| Crystal | Symmetry | System | Functional | Remark | Result |
|---|---|---|---|---|---|
| KMnF₃ | - | thin film exposing the (100) face, ~9 Å thick | LDA | not the ground state | electron affinity 2.77 eV |
| Cu2V2O7 | Fdd2 | (010) surface, 10.2 Å film | HSE06 | not the ground state | surface electron affinity 5.23 eV |
| hexagonal MnS₂ | P6₃mc | isolated sheet, thickness 1 layer | MS1 | - | surface electron affinity 5.57 eV |
| orthorhombic Cu₂ZnSnS₄ | Pmn2₁ | (010) slab, outermost layer 2 S, subsurface 2 Cu, from the bulk band edges | HSE06 | - | surface electron affinity 4.46 eV |
| orthorhombic MgCd₂S₂Se | Imm2 | (100) slab, 10.4 Å thick | mTASK | - | surface electron affinity 2.65 eV |
| monoclinic MgCr₃O₉ | Cc | (112̄) slab, outermost layer O, subsurface O, a half layer of O and CrO, from the bulk band edges | HSE06 | - | surface electron affinity 6.07 eV |
| rhombohedral AgSn₂TeS₃ | R3̄m | (011̄5) slab, outermost layer a half layer of Sn, subsurface 2 S, from the bulk band edges | r2SCAN+rVV10 | - | surface electron affinity 5.30 eV |
| orthorhombic In₂SnTeO₈ | Cmmm | (010) slab, 10.5 Å thick | r2SCAN+D3(BJ) | - | surface electron affinity 5.96 eV |